| formula | symmetry | theory | interband ε$_{2}$ at 3 eV | interband ε$_{2}$ at 5 eV |
|---|---|---|---|---|
| rhombohedral Sc$_{8}$CTe$_{3}$S$_{3}$ | R$\bar{3}$m | r²SCAN | 7.7 | 6.7 |